Calculated properties

crystal	symmetry	theory	result
Hf5CuSb3	P63/mcm	r2SCAN	50 K vibrational entropy 42.3 J/(mol K); 100 K vibrational entropy 132.3 J/(mol K); 200 K vibrational entropy 264.6 J/(mol K); 298 K vibrational entropy 349.2 J/(mol K); 600 K vibrational entropy 504.0 J/(mol K); 1000 K vibrational entropy 617.4 J/(mol K)
AuIrV6	Pm-3	PBEsol+DMFT	coefficient of the T-linear term in the electronic heat capacity 27.504 mJ/(mol K²)